Calculated properties

compound; symmetry; theory; unit cell volume [Å³]; number of formula units Z
MgMnNi2Sb2; I-42d; r²SCAN; 424.8; 4